We ran r2SCAN meta-GGA on Na$_2$HgBr$_3$Cl (Cm) and found that its lowest zone-center optical phonon frequency (negative if imaginary) is 29.01 cm⁻¹, its mean electronic dielectric constant ε$_∞$ is 3.236 and its directionally averaged long-wavelength refractive index is 1.799.